First-principles data

| formula | symmetry | theory | remark | piezoelectric stress coefficient (e14) [C/m²] | piezoelectric stress coefficient (e16) [C/m²] | piezoelectric stress coefficient (e21) [C/m²] | piezoelectric stress coefficient (e22) [C/m²] | piezoelectric stress coefficient (e23) [C/m²] | piezoelectric stress coefficient (e25) [C/m²] |
|---|---|---|---|---|---|---|---|---|---|
| monoclinic Al3 Fe1 O8 Sr2 | P21, No. 4 | r2SCAN+U and HSE06 | signs depend on the cell's orientation | -0.09 | -0.06 | -0.15 | -1.01 | -0.25 | -0.09 |